GGA-PBEsol predicts that YPt2Ge2 in I4/mmm has a DOS within ~0.2 eV of E_F of 0.548 states/eV per atom.